Calculated properties

Within WC, BaSrY4O8 in F-43m is found to have a volume of the conventional unit cell of 950.4 Å³ and a number of formula units Z of 4.
Within EAM (force field), Ni1 Pt1 W2 in Pmmm is found to have a volume of the unit cell of 60.77 Å³ and a number of atoms in the cell of 4.
tetragonal zircon BiVO4 in I41/amd was studied in r²SCAN, where its unit-cell volume (Z = 4) equals 343.9 Å³.
Within PBE+U, Sr2CrOsO6 in R-3 is found to have a conventional cell volume (hexagonal axes, Z = 3) of 366.3 Å³ and a volume per atom of 12.21 Å³.
Within HSE06+D3, Cl6 In1 Mg2 Rb1 in P2_1/m is found to have a cell volume of 480.0 Å³ and a number of formula units Z of 2.
Cu2 Hg1 Se2 Sn1 Te2 in C2 was studied in r2SCAN+rVV10, where its cell volume V equals 430.7 Å³ and its number of atoms in the cell equals 16.
Within PET-OMat-S (machine-learned potential), MnFe3 in Pm-3m is found to have a volume of the conventional unit cell of 44.24 Å³ and a number of atoms in the cell of 4.
Ga5 In3 S4 Se4 in Pm was studied in PET-OMat-S+D3(BJ) (machine-learned potential), where its cell volume equals 397.3 Å³ and its number of atoms in the cell equals 16.
CuFe2Co2Ni7 in P-4m2 was studied in EAM (force field), where its unit-cell volume equals 133.7 Å³ and its number of formula units Z equals 1.
Ga1 In1 Sb2 in C2 was studied in GGA-PBEsol, where its unit cell volume equals 252.2 Å³ and its number of formula units Z equals 2.
Within GGA-PBEsol, wurtzite-stannite Cu2ZnGeS4 in Pmn21 is found to have a unit cell volume (16 atoms) of 292.8 Å³.
Within r²SCAN, Cu1 O14 S2 Sc2 Te2 in P-1 is found to have a cell volume (21 atoms) of 277.3 Å³.
Within GGA-PBEsol, ordered W1.5Mo0.5Ru in Amm2 is found to have a volume of the conventional unit cell of 179.8 Å³, a number of atoms in the cell of 12 and a volume per atom of 14.98 Å³.
Within r²SCAN, Ni1 P1 S1 in P2_1/c is found to have a unit cell volume (Z = 4) of 175.6 Å³ and a volume per atom of 14.63 Å³.
Within r²SCAN, Ni15 Zn2 Zr2 in R-3m is found to have a unit cell volume (hexagonal axes) of 682.9 Å³ and a number of atoms in the cell of 57.
Within r²SCAN, As4 Hf3 Pd4 in Pm is found to have a unit cell volume of 197.4 Å³, a number of atoms in the cell of 11 and a volume per atom of 17.95 Å³.